First-principles data

ScRu₂ (Fd3̄m) / r2SCAN meta-GGA / magnetic moment per formula unit 0.30 μB
La₂Co₂SnSi (P4mm) / r2SCAN meta-GGA / magnetic moment per formula unit 2.9 μB
RbK₃Pt₂C₄ (P3m1) / r2SCAN+rVV10 / magnetic moment per formula unit 0.00 μB
CsMnGaF₆ (Imma) / r2SCAN+U / magnetic moment per formula unit 0.00 μB
ZnNi₃ (I4/mmm) / r2SCAN meta-GGA / magnetic moment per formula unit 1.53 μB
RhNiCu (I4mm) / DFT (PBE) (remark: another spin order may be lower) / magnetic moment per formula unit 1.35 μB
Li2Cu3 (P-1) / r2SCAN meta-GGA / magnetic moment per formula unit 0.00 μB
Li₃UO₄ (I4/mmm) / TM (remark: other calculations of this phase find no net moment) / magnetic moment per formula unit 1.00 μB
Ag₂Cr₃S₆Te (P6̄2m) / r2SCAN meta-GGA (remark: another spin order may be lower) / magnetic moment per formula unit 2.00 μB
EuSbSiO₆ (P312) / r2SCAN meta-GGA / magnetic moment per formula unit 6.00 μB
Ca₂CuIn (Pnma) / r2SCAN meta-GGA / magnetic moment per formula unit 0.00 μB
VW4S6Se4 (P3m1) / rVV10 (remark: another spin order may be lower) / magnetic moment per formula unit 0.63 μB
Cd2TeO5 (C2/c) / r2SCAN meta-GGA / magnetic moment per formula unit 0.00 μB
TlAgMn2Br8 (P-3) / r2SCAN+U+rVV10 / magnetic moment per formula unit 8.00 μB
Li₂PtS₃ (C2/m) / DFT (PBE) / magnetic moment per formula unit 0.00 μB
LaSc₇ (Fm3̄m) / r2SCAN meta-GGA / magnetic moment per formula unit 0.00 μB